DFT results

IrO2 (P42/mnm) by HSE => spin moment of Ir 0.42 μB